Formula & Space group & System & Theory & Result \\
\hline
La2BiInO7 & Imma & absolute temperature 300 K & r2SCAN meta-GGA & third-order anharmonic force in classically sampled thermal configurations as a percent of the harmonic force 16; four-phonon percentage of the total scattering rate of heat-carrying phonons 8; tunnelling contribution as a percentage of thermal conductivity 9 \\
CuMoO4-III & P-1 & absolute temperature 300 K & r2SCAN meta-GGA & third-order anharmonic force in classically sampled thermal configurations as a percent of the harmonic force 15; four-phonon percentage of the total scattering rate of heat-carrying phonons 14; tunnelling contribution as a percentage of thermal conductivity 6 \\
La3FeAlS7 & P63 & at 300 K & r2SCAN meta-GGA & third-order anharmonic force in classically sampled thermal configurations as a percent of the harmonic force 18; four-phonon percentage of the total scattering rate of heat-carrying phonons 11; tunnelling contribution as a percentage of thermal conductivity 30 \\
aurivilliusite (Hg2OI) & - & absolute temperature 300 K & r²SCAN+rVV10 & third-order anharmonic force in classically sampled thermal configurations as a percent of the harmonic force 22; four-phonon percentage of the total scattering rate of heat-carrying phonons 17; tunnelling contribution as a percentage of thermal conductivity 26 \\
Ba2AlSbO6 & Fm-3m & absolute temperature 300 K & r2SCAN meta-GGA & third-order anharmonic force in classically sampled thermal configurations as a percent of the harmonic force 14; four-phonon percentage of the total scattering rate of heat-carrying phonons 5; tunnelling contribution as a percentage of thermal conductivity 5 \\
ZrSe2S & P21/m & at 600 K & r²SCAN+rVV10 & third-order anharmonic force in classically sampled thermal configurations as a percent of the harmonic force 25; four-phonon percentage of the total scattering rate of heat-carrying phonons 32; tunnelling contribution as a percentage of thermal conductivity 14 \\
Mg2Cr3TiS8 & R-3m & absolute temperature 300 K & r2SCAN meta-GGA & third-order anharmonic force in classically sampled thermal configurations as a percent of the harmonic force 17; four-phonon percentage of the total scattering rate of heat-carrying phonons 4; tunnelling contribution as a percentage of thermal conductivity 2 \\
Dy(SeO3)Cl & Pnma & at 600 K & r2SCAN meta-GGA & third-order anharmonic force in classically sampled thermal configurations as a percent of the harmonic force 22; four-phonon percentage of the total scattering rate of heat-carrying phonons 33; tunnelling contribution as a percentage of thermal conductivity 30 \\
Sr2CaSe3 & Immm & absolute temperature 300 K & r²SCAN+rVV10 & third-order anharmonic force in classically sampled thermal configurations as a percent of the harmonic force 18; four-phonon percentage of the total scattering rate of heat-carrying phonons 12; tunnelling contribution as a percentage of thermal conductivity 2 \\
Lu3AlO6 & Cmc21 & at 600 K & r2SCAN meta-GGA & third-order anharmonic force in classically sampled thermal configurations as a percent of the harmonic force 21; four-phonon percentage of the total scattering rate of heat-carrying phonons 12; tunnelling contribution as a percentage of thermal conductivity 20 \\
Sr2TmRuO6 & P21/c & absolute temperature 600 K & r2SCAN meta-GGA & third-order anharmonic force in classically sampled thermal configurations as a percent of the harmonic force 21; four-phonon percentage of the total scattering rate of heat-carrying phonons 17; tunnelling contribution as a percentage of thermal conductivity 29 \\
TiRuRhAl & F-43m & absolute temperature 600 K & r2SCAN meta-GGA & third-order anharmonic force in classically sampled thermal configurations as a percent of the harmonic force 13; four-phonon percentage of the total scattering rate of heat-carrying phonons 8; tunnelling contribution as a percentage of thermal conductivity 1 \\
BaZnO2 & Cmcm & at 600 K & r2SCAN meta-GGA & third-order anharmonic force in classically sampled thermal configurations as a percent of the harmonic force 30; four-phonon percentage of the total scattering rate of heat-carrying phonons 19; tunnelling contribution as a percentage of thermal conductivity 13 \\
BaMgSi & Pnma & absolute temperature 600 K & r2SCAN meta-GGA & third-order anharmonic force in classically sampled thermal configurations as a percent of the harmonic force 26; four-phonon percentage of the total scattering rate of heat-carrying phonons 15; tunnelling contribution as a percentage of thermal conductivity 14 \\
Sr3CoN3 & P63/m & absolute temperature 600 K & r2SCAN meta-GGA & third-order anharmonic force in classically sampled thermal configurations as a percent of the harmonic force 27; four-phonon percentage of the total scattering rate of heat-carrying phonons 9; tunnelling contribution as a percentage of thermal conductivity 8 \\
KYBeF6 & P21/m & absolute temperature 300 K & r2SCAN meta-GGA & third-order anharmonic force in classically sampled thermal configurations as a percent of the harmonic force 18 \\